Simulation summary

TiB (Pnma) by GGA-PBEsol -> formation energy -0.89 eV/atom [experiment: formation enthalpy -160.25 kJ/mol (298 K)]
monoclinic zirconia by r²SCAN -> formation energy -3.74 eV/atom [experiment: formation enthalpy -3.8023 eV/atom (monoclinic, 298 K)]
NaLiIn (I-4, no. 82) by r²SCAN -> formation energy -0.22 eV/atom
InAlO<sub>3</sub> (R3m, no. 160) by GGA-PBEsol -> formation energy -2.35 eV/atom
K<sub>4</sub>CdP<sub>2</sub> (R-3m, no. 166) by LAK -> formation energy -0.49 eV/atom
CoNiGe<sub>2</sub> (P4/mmm, no. 123) by DFT-LDA -> formation energy -0.13 eV/atom
wolframite-type MnReO<sub>4</sub> (P2/c, no. 13) by r2SCAN+rVV10 -> formation energy -1.86 eV/atom
Cu5ZnAl3 (P-62m) by r²SCAN -> formation energy -0.16 eV/atom
Ga<sub>2</sub>ScInN<sub>4</sub> (R-3m, no. 166) by PET-MAD-S 1.6 (machine-learned potential) -> formation energy -0.61 eV/atom
SnGeO3 (R-3) by rev-vdW-DF2 -> formation energy -1.64 eV/atom
RbLiS (P4/nmm) by r2SCAN+rVV10 -> formation energy -1.41 eV/atom
Na<sub>2</sub>(OH)<sub>2</sub>·3H<sub>2</sub>O (P2, no. 3) by r2SCAN+rVV10 -> formation energy -1.22 eV/atom
Na<sub>2</sub>LiGa<sub>3</sub>I<sub>12</sub> (P2<sub>1</sub>2<sub>1</sub>2<sub>1</sub>, no. 19) by r2SCAN+rVV10 -> formation energy -0.85 eV/atom
Cs<sub>3</sub>SbO<sub>3</sub> (P2<sub>1</sub>3, no. 198) by r2SCAN+rVV10 -> formation energy -1.71 eV/atom
TaAl3 (P4/mmm) by DFT-LDA -> formation energy -0.11 eV/atom [experiment: TaAl3 (I4/mmm): formation enthalpy -95.3 kJ/mol (298 K, Knudsen effusion mass spectrometry)]
LaNi<sub>5</sub>Sb<sub>3</sub> (Cmcm, no. 63) by GGA-PBEsol -> formation energy -0.43 eV/atom
NaTaAs<sub>2</sub> (R-3m, no. 166) by SevenNet-l3i5 (machine-learned potential) -> formation energy -0.45 eV/atom
LiMnAs (P-62m) by r²SCAN -> formation energy -0.61 eV/atom
SrSc<sub>2</sub>Po<sub>4</sub> (P2/c, no. 13) by r2SCAN+rVV10 -> formation energy -1.27 eV/atom
Na2InGaO4 (I-4) by HSE -> formation energy -1.74 eV/atom
NiFeGaO4 (Imma) by GGA-PBE -> formation energy -1.32 eV/atom
gadolinium monotelluride (GdTe) (Pm-3m, no. 221) by GGA-PBE -> formation energy -1.29 eV/atom
LaNiBN (P4/nmm, no. 129) by r²SCAN -> formation energy -1.04 eV/atom
Rb<sub>2</sub>SeBr<sub>6</sub> (Fm-3m, no. 225) by r2SCAN+rVV10 -> formation energy -1.06 eV/atom